First-principles data

Task: estimate the HSEsol result for tetragonal NaCaIrH6 (P4_2/mmc) (remark: doubtful: it includes the strain energy of another functional's geometry).
Answer: configurational energy (F-43m ordering taken as zero) 6.108 meV per atom

Q: What does r2SCAN+SOC give for tetragonal HfIrSb (P-42m) (remark: doubtful: it includes the strain energy of another functional's geometry)?
A: The configurational energy (F-43m ordering taken as zero) is 279.8 meV per atom.